First-principles data

Calculations on LiUCl6 in C2 with r2SCAN+rVV10 yield a mean Bader charge (Li) of 0.92 e, a mean Bader charge (U) of 2.51 e and a mean Bader charge (Cl) of -0.57 e.